{"compound": "MoZr5Si4", "space_group": "P4/m", "method": "HISS", "volume [Å³/atom]": 17.7}
{"compound": "SnCsSe3", "space_group": "P-1", "method": "r2SCAN+rVV10", "net moment [μB/atom]": 0.00}
{"compound": "LaRbSiO4", "space_group": "P212121", "system": "temperature: 300", "method": "DFT (r2SCAN)", "lattice thermal conductivity along c at 300 K by the Boltzmann equation in r2SCAN [W/(m K)]": 1.85}
{"compound": "SnPtS", "space_group": "Pca21", "system": "calculated at 600 K", "method": "DFT (r2SCAN)", "frequency below which heat is carried (50%) [cm-1]": 57, "frequency below which heat is carried (90%) [cm-1]": 98}
{"compound": "Pd4La2Ge3As", "space_group": "P4mm", "method": "DFT (r2SCAN)", "mean interband ε2 from 800 to 2500 nm": 21}
{"compound": "Ru2CoLaB2", "space_group": "Cmmm", "method": "DFT (r2SCAN)", "largest spin moment within a sphere [μB]": 0.71}
{"compound": "cubic LaAlO3(110) with a cubic GeTe(110) overlayer", "method": "r2SCAN+rVV10", "work of separation [J/m²]": 0.59, "shortest distance across [Å]": 1.93, "interface dipole [eV]": 0.83}
{"compound": "L12 Fe3Ga", "space_group": "Pm-3m", "method": "DFT (LDA)", "net moment [μB/atom]": 1.61}
{"compound": "VRb2IBr5", "space_group": "Imm2", "method": "r2SCAN+U+rVV10", "effective density of valence states at 300 K [per cm³]": 4.7e+19, "distance to the next valence band of its spin [eV]": 0.00, "distance to the valence top of the other spin [eV]": 0.02}
{"compound": "CuNb3N", "space_group": "Cmcm", "method": "DFT (r2SCAN)", "absorption of a small sphere in water (400 to 700 nm) [μm²/μm³]": 13, "absorption of a small sphere in water (700 to 1350 nm) [μm²/μm³]": 4.2}
{"compound": "PdNiCsF5", "space_group": "Imma", "method": "r2SCAN+U", "mean on site force constant (Cs) [N/m]": 37, "mean on site force constant (Ni) [N/m]": 223, "mean on site force constant (Pd) [N/m]": 385, "mean on site force constant (F) [N/m]": 124}
{"compound": "TiSn2PtS8", "space_group": "Cm", "system": "at 2 GPa", "method": "r2SCAN+rVV10", "longest distance from Pt to its first shell of neighbours [Å]": 2.392, "change in volume [%]": -5.321}